According to r²SCAN+U, Bi2NiPtO8 (space group P2/m) has a magnetic moment of 0.00 Bohr magnetons per atom.

At the r²SCAN+rVV10 level, NpMnKTe3 (space group P21/m) shows a cohesive energy (E_coh) of 3.94 eV per atom, a mass density of 5.60 g/cm^3 and a formation energy with SOC of -1.096 eV per atom.

According to r²SCAN, quasi-harmonic to first order, Nb3Sb2Te5 (space group I-43m) has a mean linear thermal expansion coefficient at 300 K from r2SCAN of 8.4 ppm/°C, an average linear thermal expansion coefficient from 300 to 1000 K calculated with r2SCAN of 8.7 ppm/°C, a thermodynamic Gruneisen parameter γ_th at T = 300 K from the r2SCAN meta-GGA of 1.51 and an α_V B_T (300 K, r²SCAN) of 2.45 MPa/K.

At the r²SCAN+rVV10 shifted to the HSE06 gap level, MnLaCsTe3 (space group Cmcm) shows a refractive index n_a at 589 nm of 2.75, a refractive index n_b at 589 nm of 2.49 and a refractive index at 589 nm for light polarized along c of 2.81.

According to r²SCAN+SOC, FeNbN (space group P4/nmm) has a Nb orbital moment for magnetization along the c axis of -0.005 μ_B and a m_L(Nb) with spins along the a direction of -0.012 μ_B.

According to HSE06, HoCsGeSe3 (space group P21/m) (remark: 4f levels left out) has a calculated minimum direct band gap of 1.61 eV.

At the r²SCAN level, TiSe (space group Pnma) shows a largest site-resolved magnetic moment of 0.29 μ_B, a net magnetization of 0.00 T, a magnitude of the spin polarization at the Fermi level of 0.00 % and an energy of the lowest non-ferromagnetic order relative to the ferromagnetic state of -5 meV per magnetic atom.

At the r²SCAN+rVV10 level, PtFr2S2 (space group Immm) shows an energy above the convex hull of 0.0 meV/atom, a mass density of 7.90 g/cm^3 and a formation energy with SOC of -1.045 eV per atom.